{"compound": "Br6IMo2", "space_group": "Cm, No. 8", "method": "DFT-r2SCAN", "magnetic moment [μB/formula unit]": 0.00}